Computed values

Ag1 Eu1 F1 S1 (space group P4/nmm) by r²SCAN → lowest zone-centre optic mode frequency (negative when imaginary) 36.40 cm-1
Ge1 Si1 (space group P2₁), -1% strain applied along the [100] axis by r²SCAN → lowest zone-centre optic mode frequency (negative when imaginary) 74.91 cm-1, ⟨ε∞⟩ 21.39, zero-frequency electronic refractive index (directional average) 4.625
Sr4SnTe5 (space group R-3m) by GGA-PBEsol → lowest zone-centre optic mode frequency (negative when imaginary) 38.00 cm-1
Ga5 N1 P4 (space group Imm2) by r²SCAN → lowest zone-centre optic mode frequency (negative when imaginary) 85.45 cm-1, directionally averaged lattice thermal conductivity κL at 300 K 29.45 W/(m·K), mean κ_lat of the monoisotopic crystal at T = 300 K 30.60 W/(m·K)